Calculated properties

[PET-OMat-S+D3(BJ) (machine-learned potential)] Cu2Ga2STe3 (space group #5), +5.4% shear, axes [100] and [010] (remark: without LO-TO splitting): highest zone-center phonon frequency = 312 cm-1
[r²SCAN+rVV10 shifted to the HSE06 gap] La3BSe6 (space group #36): calculated onset above band gap = 0.34 eV, onset of direct absorption at 10 per μm = 3.25 eV, direct absorption at 589 nm = 0.00 per μm, efficiency of an ideal solar cell 0.5 μm thick by direct absorption = 10.7 %